compound, space group, case, functional, result, experiment
cubic perovskite strontium ferrate(IV), Pm-3m, -, PBEsol+DMFT, maximum dynamically screened moment of a d shell in the paramagnetic state 3.703 μ_B; largest instantaneous d-shell magnetic moment 3.871 μ_B, -
Ca3LaIn4, P4/mmm, -, DFT (r2SCAN), average Bader volume per Ca atom 15.5 Å^3; average Bader volume per La atom 26.6 Å^3; average Bader volume per In atom 39.6 Å^3, -
ScMo5, Cmmm, "neutral Sc_Mo (next to 6 Mo and 2 Sc), in the scandium-rich limit, using a cell of 36 atoms", DFT-PBEsol, formation enthalpy 0.72 eV, -
β-gallium sesquiselenide, Cc, -, r2SCAN+D4, formation enthalpy -0.70 eV/atom, Ga2Se3 (phase not stated): formation enthalpy -405.85 kJ/mol (298 K)